HSE06 hybrid DFT gives the Si_B-C_N associate in boron nitride (F-43m) a complex binding energy for Fermi energy at the valence band edge (positive = bound) of -0.24 eV, a complex binding energy for Fermi energy at mid-gap (positive = bound) of 1.04 eV, a complex binding energy for Fermi energy at the conduction band edge (positive = bound) of 0.92 eV and a complex binding energy for neutral defects (positive = bound) of 5.80 eV.
r2SCAN meta-GGA predicts that the Sc_Hf-F_O associate in monoclinic hafnia (P2_1/c) has a complex binding energy for F_O⁺¹ + Sc_Hf⁻¹ -> (F_O–Sc_Hf)⁰ (positive = bound) of 0.52 eV.
r2SCAN meta-GGA predicts that the Cu_i-La_Al associate in alpha-aluminum oxide (remark: the host may rearrange around La_Al–Cu_i(-1); the host may rearrange around Cu_i(-1)) has a complex binding energy for La_Al⁰ + Cu_i⁻¹ -> (La_Al–Cu_i)⁻¹ (positive = bound) of 0.84 eV.
HSE06 hybrid DFT predicts that the Mg_Si-F_O associate in α-quartz silicon dioxide (remark: the host may rearrange around F_O–Mg_Si(+1); the host may rearrange around Mg_Si(0)) has a complex binding energy for F_O⁺¹ + Mg_Si⁰ -> (F_O–Mg_Si)⁺¹ (positive = bound) of 2.15 eV.
HSE06 hybrid DFT gives a vacancy of Ca next to a vacancy of Ca in CaF2 (Fm-3m) (remark: the host may rearrange around v_Ca–v_Ca(-1); the host may rearrange around v_Ca(0)) a complex binding energy for V_Ca⁻¹ + V_Ca⁰ -> (V_Ca–V_Ca)⁻¹ (positive = bound) of 1.41 eV.
HSE06 hybrid DFT predicts that the N_O-F_O associate in wurtzite zinc(II) oxide (P6_3mc) has a complex binding energy for Fermi energy at mid-gap (positive = bound) of 0.43 eV, a complex binding energy for Fermi energy at the conduction band edge (positive = bound) of 0.55 eV and a complex binding energy for neutral defects (positive = bound) of 1.69 eV.
HSE06 hybrid DFT predicts that Al on Hf's site next to interstitial H in HfZrO4 (Pc) (an ordered alloy) has a complex binding energy for Al_Hf⁰ + H_i⁺¹ -> (Al_Hf–H_i)⁺¹ (positive = bound) of 0.27 eV, a complex binding energy for Al_Hf⁻¹ + H_i⁺¹ -> (Al_Hf–H_i)⁰ (positive = bound) of 0.80 eV and a complex binding energy for Al_Hf⁻¹ + H_i⁻¹ -> (Al_Hf–H_i)⁻² (positive = bound) of 0.00 eV.
HSE06 hybrid DFT predicts that the V_Si-Ti_Hf associate in hafnon (hafnium orthosilicate) (remark: the host may rearrange around Ti_Hf–v_Si(-5); Ti_Hf–v_Si(-5) may not be converged; Ti_Hf–v_Si can rearrange into a lower defect; v_Si(-4) may not be converged; v_Si can rearrange into a lower defect) has a complex binding energy for Fermi energy at the conduction band edge (positive = bound) of -1.75 eV.
HSE06 hybrid DFT predicts that N on O's site next to Ti on Ga's site in beta-Ga2O3 (C2/m) has a complex binding energy for N_O⁺¹ + Ti_Ga⁺¹ -> (N_O–Ti_Ga)⁺² (positive = bound) of -0.40 eV, a complex binding energy for N_O⁰ + Ti_Ga⁺¹ -> (N_O–Ti_Ga)⁺¹ (positive = bound) of -0.17 eV and a complex binding energy for N_O⁻¹ + Ti_Ga⁺¹ -> (N_O–Ti_Ga)⁰ (positive = bound) of 0.55 eV.
r2SCAN meta-GGA gives the B_C-Al_C associate in diamond (carbon) a complex binding energy for Al_C⁺¹ + B_C⁻¹ -> (Al_C–B_C)⁰ (positive = bound) of 1.75 eV, a complex binding energy for Al_C⁰ + B_C⁻¹ -> (Al_C–B_C)⁻¹ (positive = bound) of -0.06 eV and a complex binding energy for Al_C⁻¹ + B_C⁻¹ -> (Al_C–B_C)⁻² (positive = bound) of -3.11 eV.
HSE06 hybrid DFT gives the Sr_Zr-C_O associate in m-zirconium dioxide a complex binding energy for Fermi energy at the conduction band edge (positive = bound) of -1.45 eV.
HSE06 hybrid DFT gives the N_Ge-In_Ge associate in diamond-cubic germanium (Fd-3m) a complex binding energy for In_Ge⁻¹ + N_Ge⁺¹ -> (In_Ge–N_Ge)⁰ (positive = bound) of 1.32 eV and a complex binding energy for In_Ge⁻¹ + N_Ge⁰ -> (In_Ge–N_Ge)⁻¹ (positive = bound) of 0.98 eV.
HSE06 hybrid DFT predicts that Bi on Si's site next to Se on Si's site in diamond cubic Si (Fd-3m) has a complex binding energy for Bi_Si⁺¹ + Se_Si⁰ -> (Bi_Si–Se_Si)⁺¹ (positive = bound) of 0.96 eV and a complex binding energy for Bi_Si⁰ + Se_Si⁰ -> (Bi_Si–Se_Si)⁰ (positive = bound) of 1.05 eV.
HSE06 hybrid DFT predicts that the V_O-Ca_Y associate in cubic yttria (remark: the host may rearrange around Ca_Y(+1)) has a complex binding energy for Fermi level at the host's own trapped hole's level (positive = bound) of 0.23 eV.
PBE0 predicts that the O_N-C_Si associate in β-silicon nitride (P6_3/m) has a complex binding energy for C_Si⁰ + O_N⁺¹ -> (C_Si–O_N)⁺¹ (positive = bound) of 1.78 eV.
HSE06 hybrid DFT predicts that the Li_Al-Ca_Al associate in wurtzite aluminum nitride (P6_3mc) (remark: the host may rearrange around Ca_Al–Li_Al(+2)) has a complex binding energy for Ca_Al⁺¹ + Li_Al⁺¹ -> (Ca_Al–Li_Al)⁺² (positive = bound) of 0.93 eV.
r2SCAN meta-GGA gives the V_O-Nb_Ti associate in anatase titania (I4_1/amd) a complex binding energy for Nb_Ti⁺¹ + V_O⁺² -> (Nb_Ti–V_O)⁺³ (positive = bound) of -0.39 eV.
HSE06 hybrid DFT gives N on O's site next to a vacancy of Mg in MgO (Fm-3m) (remark: N_O–v_Mg can rearrange into a lower defect) a complex binding energy for Fermi energy at mid-gap (positive = bound) of -0.52 eV, a complex binding energy for Fermi energy at the conduction band edge (positive = bound) of -1.63 eV and a complex binding energy for neutral defects (positive = bound) of 2.23 eV.
r2SCAN meta-GGA gives the H_i-V_O associate in rutile germania (P4_2/mnm) (remark: the atom fills the vacancy) a complex binding energy for V_O⁰ + H_i⁺¹ -> (V_O–H_i)⁺¹ (positive = bound) of 1.35 eV.
HSE06 hybrid DFT gives the Li_i-In_Ga associate in wurtzite gallium(III) nitride a complex binding energy for In_Ga⁰ + Li_i⁺¹ -> (In_Ga–Li_i)⁺¹ (positive = bound) of 0.07 eV.
HSE06 hybrid DFT gives the F_i-Mg_In associate in bixbyite indium(III) oxide (Ia-3) (remark: Mg_In–F_i(0) can rearrange into a lower defect; Mg_In–F_i can rearrange into a lower defect; the host may rearrange around Mg_In(+1); F_i(+1) can rearrange into a lower defect; F_i can rearrange into a lower defect) a complex binding energy for Fermi level at the host's own trapped hole's level (positive = bound) of -0.04 eV.
HSE06 hybrid DFT gives the P_Ge-P_Ge associate in zincblende Si0.5Ge0.5 (alloy with ordered site occupancy) (remark: P_Ge–P_Ge can rearrange into a lower defect) a complex binding energy for P_Ge⁺¹ + P_Ge⁺¹ -> (P_Ge–P_Ge)⁺² (positive = bound) of -0.33 eV and a complex binding energy for P_Ge⁺¹ + P_Ge⁺¹ + e⁻ -> (P_Ge–P_Ge)⁺¹ (positive = bound) of -0.07 eV.
HSE06 hybrid DFT gives the Sn_Ga-Hf_In associate in IGZO (P2/m) (alloy with ordered site occupancy) (remark: Hf_In–Sn_Ga(+2) can rearrange into a lower defect) a complex binding energy for Fermi energy at the valence band edge (positive = bound) of -0.10 eV, a complex binding energy for Fermi energy at mid-gap (positive = bound) of -0.10 eV, a complex binding energy for Fermi energy at the conduction band edge (positive = bound) of -0.10 eV and a complex binding energy for neutral defects (positive = bound) of -0.10 eV.
r2SCAN meta-GGA gives the P_Te-Al_Zn associate in cubic zinc telluride a complex binding energy for Al_Zn⁺¹ + P_Te⁻¹ -> (Al_Zn–P_Te)⁰ (positive = bound) of 0.57 eV.
HSE06 hybrid DFT gives Hf on Al's site next to Hf on Al's site in rhombohedral LaAlO3 (R-3c) a complex binding energy for Fermi energy at the valence band edge (positive = bound) of -0.24 eV and a complex binding energy for Fermi energy at mid-gap (positive = bound) of -0.24 eV.